First-principles data

- CuKTe (space group No. 194): r2SCAN+rVV10 vibrational entropy S_vib at T = 50 K 19.5 J/(mol K), vibrational entropy S_vib at T = 100 K 52.5 J/(mol K), vibrational entropy S_vib at T = 200 K 98.1 J/(mol K), vibrational entropy S_vib at T = 298 K 126.6 J/(mol K), vibrational entropy S_vib at T = 600 K 178.2 J/(mol K), vibrational entropy S_vib at T = 1000 K 216.3 J/(mol K)